ordered Sn0.375Si0.125Ge0.5 (space group Cm, No. 8) was studied in AM05, where its electronic DOS in a window of about ±0.2 eV centered on the Fermi energy equals 0.102 states/eV per atom.
Within PET-OMAD-S (machine-learned potential), Sc3Y2N5 (space group I4/mmm, No. 139) is found to have a formation enthalpy of -1.94 eV per atom.
Within r2SCAN with HSE06 band edges, interstitial H in Sc(TeO3)F (space group Pnna) is found to have a zero-phonon transition energy for hole capture by the q = 0 defect of 3.19 eV, a relaxation energy for hole capture in charge state 0 of 1.63 eV, a mean phonon energy ħω for hole capture at q = 0 of 51 meV, a Huang–Rhys factor (lower bound) for hole capture in the 0 charge state of 31.9, a classical hole capture barrier (q = 0) of 0.37 eV and a luminescence peak if a centre of charge 0 captures a hole radiatively of 1.56 eV.
Sc2CuZn5 (space group Cmcm, No. 63) was studied in r2SCAN, where its real relative permittivity (n² − k²) at 633 nm equals -10 and its imaginary relative permittivity (2nk) at 633 nm equals 11.
Sc2SnTe4 (space group C2/m, No. 12) was studied in r2SCAN+rVV10, where its bulk modulus equals 39 GPa.
Within r2SCAN, SrPd2Ge (space group R-3m, No. 166) is found to have a ρλ product along the least favorable axis of 64.3 ×10⁻¹⁶ Ω m².
Ti2Fe3S4 (space group Cm, No. 8) was studied in PBEsol, where its bulk modulus equals 102 GPa.
Within PBEsol+DMFT at 300 K with a fixed double counting, CoNiCu3 (space group R3m, No. 160) (double counting: fixed, bands: pbesol, kelvin: 300) is found to have a proportion of states on the magnetic ions at the poorer edge of the DMFT band gap, defined as 0 if the gap is absent or set by a broad band of 0.00 %.